DFT (PBEsol) predicts that PtPdAl2 (space group Fm-3m) has a θD from elastic constants of 305.3 K.

HSE06 hybrid DFT predicts that a neutral Pt-on-Al antisite (next to 5 Al, 4 Ni and 4 Pt) in Co2PtNi2Al5 (space group P4mm) (40-atom cell, from the pure elements) (remark: doubtful: it includes the strain energy of another functional's geometry) has a formation energy E_f of 0.68 eV.